compound  space group  system  theory  remark  frequency of the lowest Γ-point optical mode (negative values denote imaginary frequencies) [1/cm]
Hg2Zn4S5Se  R3m  +2% biaxial strain in the (0001) plane, other dimensions held  r2SCAN meta-GGA  -  22.00
Sr2IrNiO6  I4/m  -  DFT (PBEsol)  -  24.35
NOF  P212121  at 4.5 GPa  PET-OMat-S+D3(BJ) (machine-learned potential)  doubtful: it relaxed to a cell whose proportions differ from the given one's by over 8%  64.05
C54 Si$_2$Ti  -  +1.2% uniaxial strain along [100]  HSE06 hybrid DFT  -  187.6